Calculated properties

According to r2SCAN+rVV10 with HSE06 band edges, In on Cd's site in CdGaSbS (R3m) (in the growth that favours it most) (remark: further charges may be stable) has a defect formation energy with EF halfway between the VBM and CBM of 0.51 eV.
At the r2SCAN with HSE06 band edges level, a Mg-for-Al substitution in AlZnON (Pmc21, No. 26) (in equilibrium with the host's decomposition products) (remark: further charges may be stable) shows a defect formation energy with EF halfway between the VBM and CBM of 1.82 eV.